compound, symmetry, case, theory, remark, Sommerfeld coefficient [mJ/(mol K²)]
MgCoB, "P4/nmm, #129", -, PBEsol+DMFT, -, 1.722
Sr2IrNi, "R3m, #160", -, PBEsol+DMFT, -, 13.308
Hf2TiTe6, "P-3m1, #164", -, PBEsol+DMFT, -, 5.940
V3Mo2, "I4/mmm, #139", on the lattice of Ti3Mo2, PBEsol+DMFT, -, 16.505
CrMoP8, "C2, #5", -, PBEsol+DMFT, -, 3.94
TiPt2Al, P4/mmm, -2% biaxial strain in the (001) plane, PBEsol+DMFT, -, 6.108
PdIn, "R-3m, #166", -, PBEsol+DMFT, -, 1.862
VNiSb, Pnma, on the lattice of VNiAs, PBEsol+DMFT, -, 6.360
MnFe5, "P1, #1", -, PBEsol+DMFT, -, 24.024
C14 TiCr2, P63/mmc, -2% biaxial strain in the (0001) plane, PBEsol+DMFT, -, 5.775
GdNiGe, P63/mmc, -, PBEsol+DMFT, -, 7.137
TiRuAs2O8, "Amm2, #38", -, PBEsol+DMFT, -, 11.86
Ta2MoN3, R32, +1% uniaxial strain along [0001], PBEsol+DMFT, -, 6.408
Rh3Co5, "P2/m, #10", -, PBEsol+DMFT, -, 103.28
HfTiMoPd, P4mm, +3.6% biaxial strain in the (001) plane, PBEsol+DMFT, -, 7.884
(100)-oriented NbNiSi surface, "P4/nmm, #129", 3.5 Å film, PBEsol+DMFT, -, 8.931
Co3Ru, "P-6m2, #187", -, PBEsol+DMFT, -, 47.80
BaSrTaNbO6, "F-43m, #216", -, PBEsol+DMFT, -, 8.62
TiNi4, R-3m, -, PBEsol+DMFT, -, 52.85
MnFe, Pmma, -, PBEsol+DMFT, -, 8.310
Sr2Ti2O5, "P4/mmm, #123", -, PBEsol+DMFT, -, 11.709
CaRhAl4Si2, "P4/mmm, #123", -, PBEsol+DMFT, -, 3.528
VPd3, "P63/mmc, #194", "+1.5% biaxial strain in the (0001) plane, other dimensions held", PBEsol+DMFT, -, 32.580
CoCu4In, "F-43m, #216", -0.8% biaxial strain in the (001) plane, PBEsol+DMFT, doubtful: the result may have an error that comes from the set-up or the analysis, 50.934
Sr2RhCdN, "P4/mmm, #123", -2% uniaxial strain along [001], PBEsol+DMFT, -, 4.460
La2RhPt3Ge4, "P-4m2, #115", -, PBEsol+DMFT, -, 13.18
V3Te4Se2, "P3m1, #156", -, PBEsol+DMFT, -, 64.782
Mn3FeB3C, Pm, +2.4% biaxial strain in the (001) plane, PBEsol+DMFT, -, 75.800
ReTiMoS6, P3m1, -, PBEsol+DMFT, -, 12.627
Co4CuIn5, "P4/mmm, #123", -, PBEsol+DMFT, -, 31.74
LuNiAs, "P63/mmc, #194", -, PBEsol+DMFT, -, 2.397
CsFe2P2, I4/mmm, -, PBEsol+DMFT, -, 11.445